Simulation summary

crystal  space group  theory  result
cubic PbSrTi2O6  Fm-3m  r2SCAN  unit cell volume 484.5 Å³; number of formula units Z 4
monoclinic C8H10Br2MnN4O2  C2/c  r²SCAN+rVV10  conventional cell volume 1201 Å³; number of formula units Z 4